BeZnSn<sub>2</sub>Sb<sub>4</sub> [I-4] / r2SCAN meta-GGA / volume 29.8 Å³ per atom
ZnSe, defect pair of nitrogen on the selenium site and lithium on the zinc site (N<sub>Se</sub>–Li<sub>Zn</sub>) / HSE06 hybrid DFT (remark: the host may rearrange around Li_Zn–N_Se(+1)) / net spin moment (charge +1) 1 μB
CaSn<sub>2</sub>Pb<sub>2</sub>S<sub>5</sub> [Imm2] / PET-MAD-S 1.6 (machine-learned potential) / formation energy -0.93 eV per atom
CdSnBi<sub>2</sub> [Pmmn] / r2SCAN meta-GGA / density 9.159 g/cm³ / mean distance to the nearest neighbour 3.111 Å / lattice constant a 3.334 Å / lattice constant b 6.220 Å / lattice constant c 11.35 Å / mean distance from the Cd site to its 8 nearest neighbours 3.235 Å
Ti<sub>2</sub>Sn<sub>3</sub>S<sub>7</sub>Se<sub>3</sub> [P3m1] / DFT-LDA (remark: doubtful: the gap is so narrow that the bands may be crossed or inverted) / computed smallest direct gap 0.174 eV
CuHg<sub>2</sub>BSe<sub>2</sub>S<sub>2</sub> [P-4], 2 + 2 superlattice / MACE-MPA-0+D3(BJ) (machine-learned potential) / shear modulus (Hill average) 17.60 GPa / Young's modulus (Hill average) 48.69 GPa / Poisson's ratio (Hill average) 0.383 / longitudinal speed of sound in a polycrystal 3.637 km/s / transverse speed of sound in a polycrystal 1.583 km/s / elastic Debye temperature 194.1 K
Ba6PtAgAu2 [R3] / r2SCAN meta-GGA / mean Bader basin volume (Ba) 39.6 Å³ / mean Bader basin volume (Pt) 47.2 Å³ / mean Bader basin volume (Ag) 50.5 Å³ / mean Bader basin volume (Au) 49.8 Å³
Bi<sub>3</sub>InTe<sub>6</sub> [P-3m1] / r²SCAN+rVV10 / net magnetic moment 0.00 μB per atom
Ti<sub>4</sub>Fe<sub>3</sub>Cu [Im-3m], no spin / r2SCAN meta-GGA / density 6.74 g/cm³ / cohesive energy 4.70 eV/atom / states at Fermi level 0.894 per eV per atom
ZrTiSe<sub>2</sub>H<sub>2</sub>Br<sub>2</sub> [R3m], -0.75% biaxial strain in the (0001) plane / HSE06+D3 / volume 17.8 Å³ per atom
NaZn3(CO3)4 [R32] / r2SCAN meta-GGA / magnetisation 0.057 T / spin polarisation at Fermi level -96 %
Ga<sub>2</sub>SiS [I-42d], silicon antisite on the sulfur site (Si<sub>S</sub>), in the growth that favours it most / r²SCAN with HSE06 band edges / formation energy with Fermi level at valence band top (charge -1) 2.06 eV / formation energy with Fermi level at valence band top (charge -2) 3.08 eV
RuBr2Cl [Amm2] / r²SCAN+rVV10 / net magnetic moment 0.09 μB per atom
Ca<sub>3</sub>(BO<sub>3</sub>)<sub>2</sub> [Pnnm] / HSE06 hybrid DFT / computed band gap 6.20 eV
Nb (110) contact to MoSe<sub>2</sub> monolayer / r²SCAN+rVV10 / unrelaxed work of separation 1.72 J/m² / spacing 2.38 Å / work function of the contact 4.61 eV / change of vacuum level on adding the sheet -0.114 eV
C15 TaCr<sub>2</sub> / DFT (PBEsol) / shear modulus 86 GPa / Young's modulus 233 GPa